formula	space group	functional	total spin moment [μB/formula unit]
Ba3U4O12	C2/m	r2SCAN+U	0.00
barium bismuth oxide (Ba₇Bi₈O₂₄)	#115	r²SCAN	0.00